Calculated properties

Q: What does HSE06+D3 give for AuGa2 [Fm-3m]?
A: The elastic constant C33 is 123 GPa, the elastic constant C44 is 37.6 GPa and the elastic constant C66 is 37.6 GPa.

Task: estimate the r2SCAN result for a self-trapped hole in Ba2BN2F [#62].
Answer: E_trap 0.30 eV, trap level above the valence band edge 0.93 eV, energy cost of the lattice distortion 0.63 eV and hopping energy barrier E_hop 0.11 eV

Task: estimate the DD-RSH-CAM result for Ga-site Si (Si_Ga) in Sr2GaSbO6 [#87].
Answer: E(0/1+) - E_VBM 4.61 eV and E_CBM - E(0/1+) 0.01 eV

Task: estimate the r²SCAN+rVV10 result for SrAs2S4 [#1].
Answer: mean phonon frequency ⟨ω⟩ for Sr atoms 105 cm-1, mean phonon frequency ⟨ω⟩ for As atoms 162 cm-1 and mean phonon frequency ⟨ω⟩ for S atoms 218 cm-1

Task: estimate the r2SCAN result for ScIn(BO3)2 [#148].
Answer: net magnetic moment μ 0.00 μB per atom

Task: estimate the r²SCAN+rVV10 result for the Nb(110)/NiSi2(110) interface.
Answer: work of separation (WoS) 4.02 J/m2, minimum distance across the interface d_min 2.52 Å and contact potential difference Φ(Nb) − Φ(NiSi2) -0.0267 eV

Task: estimate the r2SCAN result for Ba2PdZn6Ga [#166].
Answer: average volume per atom 22.3 Å^3/atom

Q: What does r²SCAN+rVV10 shifted to the HSE06 gap give for K2CuTaS4 [#70]?
A: The refractive index n (λ → ∞) is 2.15, the high-frequency dielectric constant is 4.63, the refractive index at a wavelength of 589 nm is 2.26, the birefringence Δn at long wavelengths is 0.194, the Δn(589 nm) is 0.235 and the Abbe number Vd is 13.

Q: What does HSEsol give for Bi3SbSeTe5 [#6] (+1% biaxial strain in the (001) plane)?
A: The theoretical VBM–CBM gap is 0.44 eV.

Task: estimate the r2SCAN result for ScTi3N3 [#221].
Answer: mass per unit volume 4.81 g/cc, decomposition energy (negative if stable) 131 meV per atom and N(EF) 0.64 per eV per atom

Task: estimate the r²SCAN+rVV10 result for C12H20N2O2 [#15].
Answer: rate of change of the band gap with pressure -30.2 meV/GPa, theoretical dE_g/d ln V 0.34 eV, theoretical V(∂Eg^dir/∂V) 0.02 eV, logarithmic volume derivative of the magnetic moment -0.01 and bulk modulus of elasticity 11.1 GPa

Q: What does r²SCAN+rVV10 give for CsRb2SbBr6 [P21/c]?
A: The average volume per atom is 39.3 Å^3/atom.

Task: estimate the r2SCAN result for NaCa3RuO6 [#167] (at 600 K).
Answer: κ_lat (a axis) 2.4 W/(m K), lattice thermal conductivity along the b axis 2.4 W/(m K) and lattice part of the thermal conductivity along c 2.9 W/(m K)

Q: What does r²SCAN+U give for SrVO3 [#63]?
A: The average Bader volume per Sr atom is 19.9 Å3, the average Bader volume per V atom is 8.0 Å3 and the average Bader volume per O atom is 18.6 Å3.

Q: What does r2SCAN give for Y5SiS4 [#87]?
A: The elastic stiffness constant C11 is 195 GPa, the elastic stiffness constant C12 is 46.1 GPa, the elastic stiffness constant C13 is 27.1 GPa, the elastic stiffness constant C33 is 219 GPa, the elastic stiffness constant C44 is 40.7 GPa and the elastic stiffness constant C66 is 57.5 GPa.

Task: estimate the r²SCAN+rVV10 result for Ba2NBr [R-3m].
Answer: density of states effective mass for electrons 1.3 m₀, electron effective density of states (Nc) at 300 K 3.9e+19 per cm³, energy difference between the first and second conduction bands 2.28 eV, effective hole mass 1.9 m₀, mh* (DOS) 4.9 m₀ and VB effective density of states at 300 K 2.7e+20 per cm³

Task: estimate the r2SCAN result for chalcopyrite silver indium sulfide.
Answer: dimensionless Fröhlich hole–LO-phonon coupling strength 0.76 and Fröhlich α for electrons 0.36

Q: What does r2SCAN give for ZrTiCu [P4/mmm]?
A: The bare plasma frequency ωpl is 2.98 eV, the r.m.s. Fermi speed is 3.38 ×10⁵ m/s, the ρλ is 19.6 ×10⁻¹⁶ Ω m², the ωp,min is 2.16 eV, the maximum Drude plasma frequency is 3.31 eV and the resistivity scaling figure of merit ρλ for the best axis is 15.7 ×10⁻¹⁶ Ω m².

Task: estimate the r2SCAN result for Co2Pd9Au [#123].
Answer: formation enthalpy -0.02 eV per atom

Q: What does r2SCAN give for Mg7Si2O8(OH)6 [P63]?
A: The basal-plane hole effective mass is 12 m₀.

Q: What does r2SCAN give for LaPd4Te2 [#136]?
A: The magnitude of CQ(Pd) is 36.9 MHz, the maximum palladium nuclear quadrupole resonance (NQR) frequency is 10.1 MHz, the zz component of the Te electric-field-gradient tensor in its principal axis system is -29.0 ×10²¹ V/m² and the Te-site field-gradient asymmetry parameter is 0.23.

Q: What does r2SCAN give for ZrNi15Ge4 [#123]?
A: The imaginary part of the interband dielectric function at 0.5 eV is 39, the imaginary part of the interband dielectric function at 0.75 eV is 60, the imaginary part of the interband dielectric function at 1 eV is 53, the imaginary part of the interband dielectric function at 1.25 eV is 64, the imaginary part of the interband dielectric function at 1.5 eV is 53 and the imaginary part of the interband dielectric function at 2 eV is 26.

Q: What does r²SCAN+rVV10 give for Ba3Sb2Se7 [#15]?
A: The bulk modulus B0 is 25 GPa.